First-principles data

DFT (r2SCAN) predicts that Co on the Si site in Si2N2O glass (averaged over sites) (remark: the same calculation in HSE06 failed its lab check in oxides; a learned potential made the glass) has an E(+/0) - E_VBM of -0.20 eV, an acceptor ionization energy (0/-) of 0.65 eV, an E(-/2-) - E_VBM of 1.98 eV and an E(+/-) - E_VBM of 0.22 eV.
DFT-PBEsol predicts that CuAl2-type iron digermanide (uniaxially strained by +1.5% along [001], zero transverse strain) has a R(589 nm) of 49.62 %, an optical constant n at 589 nm of 3.938, a k at 589 nm of 2.623, an optical constant n at 193 nm of 1.168 and a k at 193 nm of 3.070.
r²SCAN+rVV10 gives UAc3K3S8 [R-3m] a dNN(U–S) of 2.75 angstrom, a dNN(Ac–S) of 2.98 angstrom and a dNN(K–S) of 3.24 angstrom.
r²SCAN+rVV10 with HSE06 band edges predicts that a H interstitial in MoWS4 [Cmm2] (growth conditions giving the lowest defect formation energy) has a formation energy in the +1 charge state with the Fermi level at the valence band maximum of 1.36 eV, a formation energy in the 0 charge state with the Fermi level at the valence band maximum of 2.27 eV and a formation energy in the -1 charge state with the Fermi level at the valence band maximum of 3.43 eV.
DFT (r2SCAN) predicts that Mg4Rh2PdAg [R-3m] has a bare intraband plasma frequency ħω_p of 5.55 eV, a first (lowest) plasmon energy of 13.84 eV, a plasmonic quality factor −ε1/ε2 at 633 nm of 0.50, a solar absorptance at zero transmittance of 35 %, a daylight transmission at 10 nm thickness of 33 % and a spectral width of the indefinite-permittivity range of 0.00 eV.
r²SCAN+U gives GaNi2SbO6 [R3] a Ni spin moment magnitude (with SOC) of 1.68 μB.
r²SCAN+U predicts that MnCa2SbO6 [P-1] has a Ca-projected ⟨ωph⟩ of 216 cm⁻¹, a Mn-projected ⟨ωph⟩ of 276 cm⁻¹, a Sb-projected ⟨ωph⟩ of 243 cm⁻¹ and an O-projected ⟨ωph⟩ of 421 cm⁻¹.
r²SCAN+U shifted to the HSE06 gap gives MoRb3F6 [P2_1/c] a long-wavelength refractive index of 1.49, a high-frequency dielectric constant of 2.23, an optical constant n at 589 nm of 1.50, a long-wavelength birefringence of 0.002, a birefringence Δn at 589 nm of 0.003 and an Abbe number (νd) of 69.
DFT (r2SCAN) gives SnAs4O12 [Pbcn] a compression modulus of 51 GPa.
hybrid DFT (HSE06) gives the chalcopyrite copper aluminum sulfide (1 0 1) surface (Cu-terminated, with S and Cu beneath, from the bulk band edges) a VBM depth below vacuum of 6.1 eV.
DFT (r2SCAN) gives Ir4BiS8 [C2/m] an electric field gradient Vzz at Bi of -90.8 ×10²¹ V/m², an asymmetry parameter η of the Bi EFG tensor of 0.18, a magnitude of the Bi quadrupole coupling constant of 927 MHz and a highest zero-field quadrupole resonance frequency of the Bi nuclei of 154 MHz.
DFT (r2SCAN) gives CuMoNbTi [F-43m] a wavenumber of the lowest-lying optical phonon at the Brillouin zone centre (negative if imaginary) of 173.6 cm⁻¹.